Formula  Space group  Theory  in-plane (ab) electron effective mass [m₀]  c-axis electron effective mass [m₀]
rhombohedral Li$_{4}$Sc$_{3}$PuS$_{8}$  R$\bar{3}$m  r2SCAN  0.66  1.1
rhombohedral Li$_{3}$Ce$_{3}$PaSe$_{8}$  R$\bar{3}$m  r²SCAN+rVV10  1.9  1.1